Calculated properties

LaYMn4Si4 [P4/mmm] / r²SCAN / cell volume (10 atoms) 176.9 Å³ / volume per atom 17.69 Å³
Zr3VB4 [Pm] / GGA-PBE / conventional cell volume (8 atoms) 99.95 Å³ / volume per atom 12.49 Å³
AgHP2O6 [R32] / PBE+D3(BJ) / unit cell volume (hexagonal axes) 241.0 Å³ / number of atoms in the cell 30
MgHgI4 [P-4m2] / CHGNet 0.3.0+D3(BJ) (machine-learned potential) / unit cell volume 234.7 Å³ / number of formula units Z 1